Calculated properties

Co$_4$Al$_3$Si in #229, elements: metals by r²SCAN -> lowest energy change on exchanging the positions of two dissimilar atoms -0.10 eV
CoZn3 in I4/mmm by r²SCAN -> lowest energy change on exchanging the positions of two dissimilar atoms 0.58 eV
zinc diarsenide in #98, elements: metals by r²SCAN+rVV10 -> lowest energy change on exchanging the positions of two dissimilar atoms 2.62 eV
K2Mg3SiP4 in C222 by HSE -> lowest energy change on exchanging the positions of two dissimilar atoms -0.19 eV
PrCdPSe in #156, elements: metals by r²SCAN+rVV10 -> lowest energy change on exchanging the positions of two dissimilar atoms 1.83 eV
Ag$_3$Al in #129 by r²SCAN -> lowest energy change on exchanging the positions of two dissimilar atoms -0.38 eV
Ba4TiBi4 in P42/nmc, elements: metals by r²SCAN+rVV10 -> lowest energy change on exchanging the positions of two dissimilar atoms 3.41 eV